DFT results

Mn2Ge (P63/mmc), +1% biaxial strain in the (0001) plane, other dimensions held by DFT (PBEsol) → wavenumber of the lowest-lying optical phonon at the Brillouin zone centre (negative if imaginary) 39.36 cm^-1